Q: What does HSE06 give for monoclinic C8H12N2O6 (P21/c)?
A: The theoretical band gap is 5.13 eV.

Q: What does r2SCAN give for HoRhIn5 (P4/mmm)?
A: The formation energy is -0.53 eV/atom.

Q: What does r2SCAN give for Sc3Mg2Co (Cmmm)?
A: The mean Bader charge (Sc) is 1.20 e and the mean Bader charge (Co) is -2.85 e.

Task: estimate the r2SCAN+SOC result for Hf substituting for Sc (10-fold site) in Sc3FeSi3 (C2/m) (1 in 18).
Answer: density of states within about 0.4 eV of the Fermi level 0.573 states/eV per atom

Task: estimate the r2SCAN+SOC result for conduction electrons in cubic thallium tantalum selenide (I-43m).
Answer: Seebeck coefficient at 300 K (doping 1e+18 per cm³) -518 μV/K, Seebeck coefficient at 300 K (doping 1e+19 per cm³) -322 μV/K, Seebeck coefficient at 300 K (doping 1e+20 per cm³) -146 μV/K and Seebeck coefficient at 300 K (doping 1e+21 per cm³) -83 μV/K

Task: estimate the r2SCAN result for Cu3GeSe3S (Cm).
Answer: interband ε2 (3 eV) 4.6 and interband ε2 (5 eV) 7.2

Q: What does a learned potential give for a-AsSbTeS (atomic ratio As:Sb:Te:S = 32:15:29.7:23.3)?
A: The density is 4.766 g/cm³, the number density is 32.768 atoms/nm³ and the mean coordination is 2.589.

Q: What does r2SCAN give for orthorhombic NbPZr (Pnma)?
A: The density is 6.96 g/cm³, the energy above competing phases is -85 meV/atom, the cohesive energy is 6.36 eV/atom and the states at Fermi level is 0.44 per eV per atom.

Q: What does r2SCAN+rVV10 give for Lu2O3(100) with a Ca4P2O(001) overlayer?
A: The work of separation is 1.91 J/m², the shortest distance across is 2.20 Å and the interface dipole is 1.68 eV.

Task: estimate the r2SCAN result for tetragonal diiron arsenide (P4/nmm).
Answer: elastic constant (C11) 146 GPa, elastic constant (C12) 73.0 GPa, elastic constant (C13) 84.5 GPa, elastic constant (C33) 195 GPa, elastic constant (C44) 22.4 GPa and elastic constant (C66) 51.6 GPa

Task: estimate the PET-OMAD-S (machine-learned potential) result for Hf2Ga (I4/mmm) (remark: without LO-TO splitting).
Answer: highest zone-center phonon frequency 164 cm-1

Q: What does r2SCAN give for tetragonal AsRhSr (I41md)?
A: The states at the Fermi level per eV per atom of its element (Sr 4d) is 0.26, the states at the Fermi level per eV per atom of its element (Rh 4d) is 0.83, the states at the Fermi level per eV per atom of its element (As 4s) is 0.023 and the states at the Fermi level per eV per atom of its element (As 4p) is 0.49.

Task: estimate the r2SCAN shifted to the HSE06 gap result for rhombohedral CaF6Sb (R-3).
Answer: refractive index at 589 nm (across c) 1.26 and refractive index at 589 nm (along c) 1.25

Q: What does SevenNet-0 (machine-learned potential) give for tetragonal CoNi2Pt (P4/mmm)?
A: The elastic constant C44 is 90.64 GPa, the Poisson's ratio (Hill average) is 0.362, the longitudinal speed of sound in a polycrystal is 4.830 km/s, the transverse speed of sound in a polycrystal is 2.247 km/s and the elastic Debye temperature is 327.3 K.

Task: estimate the r2SCAN+U result for cubic GdNi2O4 (Fd-3m).
Answer: states at the Fermi level 0.52 per eV per atom

Task: estimate the HSE06 result for the (0001) facet of trigonal BiO6TaTi (P-31c) (top layer a half-occupied layer of Bi, then 3 O, from the bulk band edges).
Answer: surface electron affinity 2.33 eV

Q: What does r2SCAN give for monoclinic Ca2FeSn2 (C2/m)?
A: The states at the Fermi level per eV per atom of its element (Ca 3d) is 0.13, the states at the Fermi level per eV per atom of its element (Fe 3d) is 0.43, the states at the Fermi level per eV per atom of its element (Sn 5s) is 0.009 and the states at the Fermi level per eV per atom of its element (Sn 5p) is 0.17.

Task: estimate the r2SCAN with HSE06 band edges result for a Fe interstitial in gallium mononitride.
Answer: emission width at 300 K (hole capture at charge +1) 0.49 eV

Q: What does r2SCAN give for a random mixed crystal of AgGa0.233Al0.767O2 (R-3m)?
A: The mean nearest neighbour distances (Ga–O) is 1.98 Å and the mean nearest neighbour distances (Al–O) is 1.92 Å.

Task: estimate the r2SCAN result for monoclinic K2HAsO4·6H2O (Cc).
Answer: electron Frohlich coupling 3.92, electron polaron binding 189 meV, electron polaron mass 1.4 m_e and mean longitudinal polar phonon 46 meV

Q: What does r2SCAN+rVV10 give for monoclinic BeBrF (P21/c)?
A: The mean electron effective mass is 0.44 m_e.

Task: estimate the N12 result for the (0001) surface of Ta3S4 (P63/m) (8.3 Å film) (remark: doubtful: it includes the strain energy of another functional's geometry).
Answer: surface energy 1.07 J/m2

Q: What does r2SCAN give for orthorhombic Bi2Pt3Sb (Cmcm)?
A: The field gradient Vzz (Bi) is -4.20 ×10²¹ V/m², the quadrupole coupling size (Bi) is 42.8 MHz and the highest NQR line (Bi) is 7.13 MHz.

Q: What does PET-MAD-S 1.6 (machine-learned potential) give for cubic AlHfIrMg (F-43m)?
A: The lowest optical phonon at the zone centre (negative if imaginary) is 119.2 cm⁻¹.

Q: What does PBEsol give for hexagonal InN2Zr3 (P63/mmc)?
A: The phonon-limited resistivity at 300 K is 95.7 μΩ cm.

Q: What does r2SCAN+rVV10 give for Fr2CuMnS4 (Fddd)?
A: The effective density of valence states at 300 K is 1.2e+20 per cm³, the distance to the next valence band of its spin is 0.00 eV and the distance to the valence top of the other spin is 0.18 eV.

Q: What does r2SCAN+rVV10 give for an excess electron self-trapped as a small polaron in monoclinic C10H14Cl2N4O7P2 (C2/c) (remark: the carrier may be free)?
A: The trapping energy is 0.41 eV, the level below conduction band is 0.93 eV and the distortion energy is 0.52 eV.

Q: What does r2SCAN give for monoclinic Ag2HgS3SeSi (Cm)?
A: The powder d is 37.8 pm/V, the largest d with pump and harmonic polarised alike is 83.1 pm/V and the Miller ratio is 0.154 pm/V.

Task: estimate the HSE06 result for monoclinic Ca4FeGa3O10 (P21/c).
Answer: sizes of the largest moments within atomic spheres (Fe) 3.99 μB and sizes of the largest moments within atomic spheres (O) 0.10 μB

Task: estimate the r2SCAN+rVV10 result for rhombohedral IPbTeTl (R3m).
Answer: theoretical least direct gap 1.34 eV and theoretical band gap with spin-orbit coupling 0.66 eV

Task: estimate the r2SCAN result for AlOsO4 (C2/m).
Answer: net magnetic moment 0.00 μB/atom

Q: What does r2SCAN give for monoclinic CoCu2Sc8 (C2/m)?
A: The mean Bader basin volume (Sc) is 14.5 Å³, the mean Bader basin volume (Co) is 37.6 Å³ and the mean Bader basin volume (Cu) is 33.4 Å³.